We ran DFT-r2SCAN on celestine (SrSO$_{4}$) [Pnma] and found that its density is 3.96 g/cm³ and its cohesive energy is 5.11 eV/atom. In experiments on it, the density is 3.955 g/cm³ (celestine, single crystal, 293 K).